Calculated properties

compound; symmetry; case; functional; calculated lowest direct bandgap [eV]
CdO6Sn5; -; 2D sheet; LDA; 1.452
CdSnSSe; P-6m2; on the lattice of CdPbSSe; mBEEF; 0.450
HfIn2MgO6; R-3, no. 148; [1-100] axis strained uniaxially by -1.5%; GLLB-SC; 5.137
Be4CsP3; P4/mmm, no. 123; under 4 GPa pressure; GLLB-SC; 1.531